According to r2SCAN, VMnB2 (C2/c) has a net magnetic moment μ of 0.5 μB/atom.
At the r2SCAN level, AgZn7 (Fm-3m) shows a net magnetic moment μ of 0.0 μB/atom.
According to r2SCAN, spinel SnGe2N4 has a net magnetic moment μ of 0.0 μB/atom.
According to r²SCAN+rVV10, ordered Sn0.2Ge0.8Te (R3m) has a net magnetic moment μ of 0.0 μB/atom.
According to r2SCAN, Ti4VSiSb2 (I4/mcm) has a net magnetic moment μ of 0.0 μB/atom.
At the r2SCAN level, MnNiCuGe (F-43m) shows a net magnetic moment μ of 1.0 μB/atom.
According to HSE06, SrBiO3 (P21/c) has a net magnetic moment μ of 0.0 μB/atom.
At the r2SCAN level, CaMn3Fe3P4 (P-6m2) shows a net magnetic moment μ of 0.0 μB/atom.
According to r²SCAN+rVV10, RbClF6 (R-3) has a net magnetic moment μ of 0.0 μB/atom.
At the r²SCAN+rVV10 level, NaNi3O6 (C2/m) (remark: the magnetic order is undecided) shows a net magnetic moment μ of 0.0 μB/atom.
According to r2SCAN, Ba2Ni2O5 (C2) has a net magnetic moment μ of 0.0 μB/atom.
According to r2SCAN, Hf9Re5 (P63/mmc) has a net magnetic moment μ of 0.0 μB/atom.
At the r2SCAN level, Sr3AlP3 (Pnma) shows a net magnetic moment μ of 0.0 μB/atom.
According to r2SCAN, Zr2Ti2VN5 (Imm2) has a net magnetic moment μ of 0.2 μB/atom.
At the r2SCAN level, Hf5GaSn3 (P63/mcm) shows a net magnetic moment μ of 0.0 μB/atom.
At the r²SCAN+rVV10 level, CaP2O4F4 (C2/c) shows a net magnetic moment μ of 0.0 μB/atom.